1. K2CaH4 (I4/mmm, No. 139): PET-MAD-S 1.6+D3(BJ) (machine-learned potential) volume of the conventional unit cell (14 atoms) 268.0 Å³
2. TiNbVN3 (P3m1, No. 156): PET-OMat-S (machine-learned potential) volume of the conventional unit cell 59.18 Å³, number of formula units Z 1